Li3Co4Ni2Ge3 in Imm2 by r²SCAN → unit-cell volume 257.5 Å³, number of formula units Z 2
Rb2Na4Ag2SO3 in Pm by HSE → unit-cell volume 261.3 Å³, number of formula units Z 1, volume per atom 21.78 Å³
monoclinic Ru2Ag3As5 in Pm by r²SCAN+rVV10 → unit-cell volume (80 atoms) 1379 Å³
KTlInTiCl6 in R3 by HISS → unit-cell volume (hexagonal axes) 915.1 Å³, number of atoms in the cell 30
PtGaGe in F-43m by HISS → unit-cell volume (12 atoms) 209.1 Å³
Sr2NiGa5Si in Cmcm by r²SCAN → unit-cell volume (Z = 4) 722.9 Å³
orthorhombic Al4SbAs3 in Amm2 by GGA-PBEsol → unit-cell volume 391.4 Å³, number of formula units Z 2
DyCuNiGe2 in I-4m2 by GGA-PBEsol → unit-cell volume (Z = 2) 160.3 Å³
hexagonal ZrN in P63/mmc by r²SCAN → unit-cell volume (4 atoms) 48.28 Å³
ilmenite-type MgTiO3 by r²SCAN0 → unit-cell volume (hexagonal axes, Z = 6) 300.9 Å³, volume per atom 10.03 Å³
cubic Na2WO4 in Fd-3m by r²SCAN → unit-cell volume (56 atoms) 749.6 Å³
monoclinic MgSe2 in C2/m by MS0 → unit-cell volume 148.8 Å³, number of atoms in the cell 6